Simulation summary

CsRb3NaH5 (R3m) was studied in r2SCAN+rVV10, where its unit cell volume (hexagonal axes) equals 732.6 Å³ and its number of atoms in the cell equals 30.